Compound & Space group & Case & Method & Remark & Result \\
\hline
C$_{18}$H$_{14}$N$_{4}$OS & P2$_{1}$, No. 4 & - & r²SCAN+rVV10 & - & absolute value of the nuclear quadrupole coupling constant of sulfur 35.8 MHz; maximum sulfur nuclear quadrupole resonance (NQR) frequency 19.3 MHz \\
TlSrVO4 & P212121 & - & HSE06 hybrid DFT & - & theoretical band-gap energy 4.3 eV \\
ScAu$_{3}$Zn$_{2}$ & P$\bar{3}$m1, No. 164 & - & r2SCAN meta-GGA & - & EFG V$_{zz}$ (Sc) -0.54 ×10²¹ V/m²; Sc quadrupolar asymmetry parameter η$_{Q}$ 0.00; absolute value of the nuclear quadrupole coupling constant of scandium 2.86 MHz; maximum scandium nuclear quadrupole resonance (NQR) frequency 0.613 MHz \\
RbCo$_{3}$O$_{6}$ & C2/m, No. 12 & +1% (010) biaxial strain & GGA-PBEsol & - & magnetization M 0.2 μB per atom \\
K$_{2}$AcSbTe$_{4}$ & P2/m, No. 10 & - & r²SCAN+rVV10 & - & m$_{e}$* along b 0.14 m0; electron effective mass at 8° from the normal to the bc plane 0.46 m0; electron effective mass at 8° from the c axis 0.59 m0 \\
Y$_{2}$BC$_{2}$ & I4/mmm, No. 139 & - & r2SCAN meta-GGA & - & imaginary part of the interband dielectric function at 3 eV 5.7; imaginary part of the interband dielectric function at 5 eV 5.7 \\
bilayer MgAsSe3 & - & - & r²SCAN+rVV10 & this method failed a lab check: work of separation & interfacial work of separation 0.247 J m⁻² \\
Mo$_{4}$NiGaS$_{8}$ & F$\bar{4}$3m, No. 216 & in the Cr$_{4}$NiGaS$_{8}$ lattice & GGA-PBEsol & - & average DOS within approximately ±0.4 eV of the Fermi level 0.454 states/eV per atom; G$_{VRH}$ 37.78 GPa; aggregate Young's modulus Y (VRH) 105.1 GPa; C$_{11}$ 200.3 GPa; C$_{12}$ 141.4 GPa; C$_{44}$ 44.60 GPa \\
scheelite thorium germanate & - & - & r2SCAN meta-GGA & - & root-mean-square displacement of thorium along the c axis at 298 K 0.058 Å; rms vibrational amplitude of thorium in a direction perpendicular to c at 298 K 0.062 Å; root-mean-square displacement of germanium along the c axis at 298 K 0.066 Å; rms vibrational amplitude of germanium in a direction perpendicular to c at 298 K 0.056 Å; root-mean-square displacement of oxygen along the c axis at 298 K 0.082 Å; rms vibrational amplitude of oxygen in a direction perpendicular to c at 298 K 0.080 Å \\
L12 Pd3Pt & Pm-3m & - & r2SCAN meta-GGA & - & unscreened Drude ħω_p 7.15 eV; plasmonic quality factor −ε$_{1}$/ε$_{2}$ at 633 nm 1.0; solar absorptance α$_{s}$ (opaque) 23 %; visible light transmittance of a 10 nm film 20 %; mean ε2 over 800–2500 nm (interband only, no Drude term) 46 \\
Sr$_{2}$IrAgC & P4/mmm, No. 123 & - & r2SCAN meta-GGA & - & mean Bader basin volume V$_{Bader}$ of Sr 19.3 Å3; mean Bader basin volume V$_{Bader}$ of Ir 30.2 Å3; mean Bader basin volume V$_{Bader}$ of Ag 34.3 Å3; mean Bader basin volume V$_{Bader}$ of C 13.9 Å3 \\
FeTa$_{4}$Se$_{8}$ & P6$_{3}$/mmc, No. 194 & - & r2SCAN meta-GGA & - & magnetic moment at the Fe site 3.23 Bohr magnetons \\
β-Ga$_{2}$O$_{3}$(010)/PdH interface & - & - & r2SCAN meta-GGA & - & interfacial energy γ 1.52 J m⁻² \\
TlCeHgTe3 & Cmcm & - & r²SCAN+rVV10 & - & formation energy per atom -0.9 eV atom⁻¹ \\
CaLaIr4Si4 & P4/mmm & - & r2SCAN meta-GGA & - & volume per atom 17 Å3/atom \\
Tl$_{3}$Y$_{3}$PaS$_{8}$ & R$\bar{3}$m, No. 166 & - & r²SCAN+rVV10 & - & distance to the convex hull 30 meV per atom; cohesive energy (E$_{coh}$) 5.18 eV atom⁻¹; density ρ 5.47 g/cm3; formation energy per atom including spin-orbit coupling -1.713 eV atom⁻¹ \\
BaMg$_{6}$AgAu$_{3}$ & Amm2, No. 38 & - & DFT-LDA & doubtful: it includes the strain energy of another functional's geometry & formation energy per atom -0.5 eV atom⁻¹ \\
tetragonal NdPd3H4 & #113 & - & HSE06+D3 & - & formation energy per atom -0.6 eV atom⁻¹ \\
Cu$_{3}$GeSe$_{2}$S$_{2}$ & C2, No. 5 & - & r2SCAN meta-GGA & - & ρ × λ (worst axis) 22.4 ×10⁻¹⁶ Ω m² \\
MoPd$_{4}$Cu & Pmmm, No. 47 & - & r2SCAN meta-GGA & - & optical absorption per unit volume of a small spherical particle in water between 400 and 700 nm 9.1 μm²/μm³; optical absorption per unit volume of a small spherical particle in water between 700 and 1350 nm 3.0 μm²/μm³ \\
K$_{4}$InBrCl$_{4}$ & Cm, No. 8 & - & r²SCAN+D3(BJ) & doubtful & CBM effective mass 0.67 m0 \\
cubic Rb2AgIrCl6 & #225 & - & r²SCAN+rVV10 & - & K/μ 2.53; longitudinal wave velocity 3.69 km/s; transverse speed of sound 1.88 km/s; mean acoustic wave velocity 2.10 km/s; characteristic Debye temperature Θ 214 K; κ$_{L}$,min 0.48 W m⁻¹ K⁻¹ \\
Cr$_{2}$Rh$_{3}$Ir$_{3}$ & Pm, No. 6 & - & r2SCAN meta-GGA & - & largest sphere-integrated spin magnetic moment 2.31 Bohr magnetons \\
La6RuAg5 & Cmmm & - & r2SCAN meta-GGA & - & mean Bader basin volume V$_{Bader}$ of La 24.1 Å3; mean Bader basin volume V$_{Bader}$ of Ru 29.6 Å3; mean Bader basin volume V$_{Bader}$ of Ag 29.2 Å3 \\
beta-copper(I) tetrachloroaluminate & - & temp. 300 K & r²SCAN+rVV10 & - & 3rd-order/2nd-order force ratio in percent for thermal displacements with classical statistics 22; 100 × τ$_{4ph}$⁻¹/τ$_{total}$⁻¹ for heat-carrying modes 22; percentage of lattice thermal conductivity from wave-like tunnelling 28 \\
Pnma ZrGe(110) on Cmcm ScGe$_{2}$(010) & - & - & r²SCAN+rVV10 & - & separation work 2.45 J m⁻²; minimum interfacial distance 2.54 Å; interfacial contact potential -1.44 eV \\
BaAuS$_{6}$ & P$\bar{1}$, No. 2 & - & r²SCAN+rVV10 & - & √⟨u_a²⟩ of Ba at 298 K 0.125 Å; b-axis RMS displacement of Ba at 298 K 0.110 Å; root-mean-square displacement of barium along the c axis at 298 K 0.178 Å; √⟨u_a²⟩ of Au at 298 K 0.093 Å; b-axis RMS displacement of Au at 298 K 0.112 Å; root-mean-square displacement of gold along the c axis at 298 K 0.137 Å \\
YGaF$_{6}$ & Fm$\bar{3}$m, No. 225 & - & HSE06 hybrid DFT & - & theoretical minimum direct band gap 9.024 eV \\
SrW$_{2}$O$_{6}$(010) surface & C2/m, No. 12 & t$_{film}$ = 4.4 Å & DFT-LDA & - & surface IP 6.6 eV \\
FeRuRh$_{2}$Ir$_{4}$ & P4/mmm, No. 123 & - & r2SCAN meta-GGA & - & bulk elastic modulus 311 GPa \\
BaTi$_{2}$VCo$_{3}$Sb$_{4}$ & R3m, No. 160 & - & r2SCAN meta-GGA & - & density ρ 7.04 g/cm3; energy relative to competing phases 74 meV per atom; cohesive energy (E$_{coh}$) 4.25 eV atom⁻¹; total density of states (TDOS) at E$_{F}$ 0.12 per eV per atom \\
Sc$_{2}$Cu$_{6}$Al & P$\bar{3}$m1, No. 164 & - & r2SCAN meta-GGA & - & electronic DOS at the Fermi energy 0.44 per eV per atom \\